DFT results

- amorphous silicon yttrium tantalum oxynitride (Si0.58Y0.29Ta0.13O1.594N0.217): HSE06 (remark: a learned potential made the glass) computed gap with tail states 4.685 eV
- amorphous silicon yttrium oxynitride (Si0.86Y0.14O1.681N0.166): HSE06 (remark: a learned potential made the glass) computed gap with tail states 5.027 eV
- amorphous Si85Sc15 oxynitride with 27% N: r2SCAN (remark: a learned potential made the glass) computed gap with tail states 3.375 eV
- amorphous silicon scandium strontium oxynitride (Si0.64Sc0.27Sr0.09O1.041N0.49): HSE06 (remark: a learned potential made the glass) computed gap with tail states 4.414 eV
- amorphous Si88La6Ta6 oxynitride with 22% N: r2SCAN (remark: a learned potential made the glass) computed gap with tail states 2.838 eV
- amorphous Si0.75Al0.25O1.88: HSE06 (remark: a learned potential made the glass) computed gap with tail states 5.951 eV
- amorphous Si0.76Ta0.19Ti0.05O2.1: HSE06 (remark: a learned potential made the glass) computed gap with tail states 5.416 eV
- amorphous silicon aluminum scandium oxynitride (Si0.53Al0.32Sc0.15O1.284N0.321): HSE06 (remark: a learned potential made the glass) computed gap with tail states 4.556 eV
- amorphous Si0.72Mg0.28O1.72: HSE06 (remark: a learned potential made the glass) computed gap with tail states 5.561 eV
- amorphous Si0.77Y0.23O1.89: HSE06 (remark: a learned potential made the glass) computed gap with tail states 5.983 eV
- amorphous Si0.41Al0.34Sc0.25O1.7: HSE06 (remark: a learned potential made the glass) computed gap with tail states 5.671 eV
- amorphous Mg59Si41 oxynitride with 12% N: HSE06 (remark: a learned potential made the glass) computed gap with tail states 4.281 eV
- amorphous Si0.76Y0.13Ti0.06La0.05O1.91: r2SCAN (remark: a learned potential made the glass) computed gap with tail states 3.881 eV
- amorphous silicon scandium titanium tantalum oxynitride (Si0.72Sc0.15Ti0.07Ta0.06O1.039N0.61): HSE06 (remark: a learned potential made the glass) computed gap with tail states 3.348 eV